Simulation summary

Q: What does r2SCAN+U+rVV10 give for Tl2Fe2O3(OH)4·H2O in P1, triclinic?
A: The density is 5.44 g/cm³ and the energy above competing phases is 100 meV/atom.

Task: estimate the r2SCAN+U result for B2HfO6Sr in R-3, rhombohedral.
Answer: density 5.25 g/cm³ and energy above competing phases -19 meV/atom

Task: estimate the r²SCAN result for YbPt3 in Pm-3m.
Answer: density 18.69 g/cm³, energy above competing phases 38 meV/atom and cohesive energy 5.64 eV/atom

Q: What does r²SCAN give for BaCa2Cd5Zn in C2/m?
A: The density is 5.74 g/cm³, the energy above competing phases is 29 meV/atom, the cohesive energy is 1.78 eV/atom and the states at Fermi level is 0.56 per eV per atom.

Q: What does r²SCAN give for Ca4Ru7Sb6 in Im-3m?
A: The density is 8.03 g/cm³, the energy above competing phases is 148 meV/atom, the cohesive energy is 4.41 eV/atom and the states at Fermi level is 0.72 per eV per atom.

Q: What does r2SCAN+U give for CrMoO4 in I4_1md, tetragonal?
A: The density is 5.53 g/cm³ and the energy above competing phases is -12 meV/atom.

Task: estimate the r2SCAN+rVV10 result for GaGeK in P6_3/mmc, hexagonal.
Answer: density 3.67 g/cm³, energy above competing phases -38 meV/atom and cohesive energy 2.96 eV/atom

Q: What does r²SCAN give for CoNSc in P4/nmm, tetragonal?
A: The density is 5.59 g/cm³, the cohesive energy is 5.74 eV/atom and the states at Fermi level is 0.417 per eV per atom.

Task: estimate the GGA-PBE result for Cl7Mn2Rb3 in I4/mmm, tetragonal.
Answer: density 2.99 g/cm³, energy above competing phases 7 meV/atom and cohesive energy 3.27 eV/atom
Experiment gives Cl7Mn2Rb3 (I4/mmm) a density of 3.06 g/cm³ (Sr3Ti2O7 type, X-ray density).

Q: What does GGA-PBEsol give for K4Se3S3 in P1?
A: The density is 2.887 g/cm³, the mean distance to the nearest neighbour is 2.586 Å, the lattice constant a is 6.375 Å, the lattice constant b is 6.382 Å, the lattice constant c is 7.354 Å and the mean distance from S to its nearest neighbour is 2.149 Å.

Task: estimate the r²SCAN result for BaNbS3 in Pma2, orthorhombic.
Answer: density 4.38 g/cm³, cohesive energy 5.12 eV/atom and states at Fermi level 0.73 per eV per atom

Task: estimate the r²SCAN result for AgBiCr2O6 in Imm2, orthorhombic.
Answer: density 7.92 g/cm³, energy above competing phases 111 meV/atom, cohesive energy 4.52 eV/atom and states at Fermi level 0.18 per eV per atom